Computed values

Calculations on LiCr2Te2O10 [C2/m, #12] with PBE+U (remark: another spin order may be lower) yield a magnetic moment of 5.00 μB per formula unit.
With HSEsol, we obtain for full-Heusler Pd2MnSn a magnetic moment of 4.6 μB per formula unit.
Calculations on γ-Ti3O5 [C2/c] with r2SCAN+U (remark: the magnetic order is undecided) yield a magnetic moment of 2.0 μB per formula unit.
Calculations on Cu(NO3)2 [Pmn21] with r2SCAN meta-GGA yield a magnetic moment of 0.00 μB per formula unit.
With PBEsol+SOC, we obtain for Fe3Co4Ge [P4/mmm, #123] a magnetic moment of 14.17 μB per formula unit.
With PBEsol+U+SOC, we obtain for CrAlF6 [R-3] a magnetic moment of 3.00 μB per formula unit.
Calculations on NiPd [P4mm, #99] with DFT-LDA (remark: another spin order may be lower) yield a magnetic moment of 0.95 μB per formula unit.
Calculations on MgTiTe2 [P-3m1, #164] with r2SCAN meta-GGA (remark: the magnetic order is undecided) yield a magnetic moment of 0.00 μB per formula unit.
Calculations on Li2CaSiSe4 [I-42m, #121] with r2SCAN meta-GGA yield a magnetic moment of 0.00 μB per formula unit.
With DFT (PBEsol), we obtain for W6PtCo [Pm-3, #200] (remark: another spin order may be lower) a magnetic moment of 1.67 μB per formula unit.
With DFT (PBE), we obtain for KCr2O4 [P21/m] a magnetic moment of 5.00 μB per formula unit.
Calculations on CeCdF6 [P42/m] with r2SCAN+rVV10 yield a magnetic moment of 0.00 μB per formula unit.
With HSE06 hybrid DFT, we obtain for RbMnBi [P4/nmm, #129] a magnetic moment of 0.00 μB per formula unit.
With optB88-vdW, we obtain for bismuthinite (Bi2S3) [Pnma, #62] a magnetic moment of 0.00 μB per formula unit.
With r2SCAN meta-GGA, we obtain for Li4MgZr15N20 [I4/m, #87] a magnetic moment of 0.00 μB per formula unit.
Calculations on CrFeCoPb [F-43m, #216] with DFT (PBEsol) (remark: another spin order may be lower) yield a magnetic moment of 3.08 μB per formula unit.